Calculated properties

According to r²SCAN+U, cubic Cr3B7O13Cl boracite has a mean spins with what they induce (Cr) of 4 μB.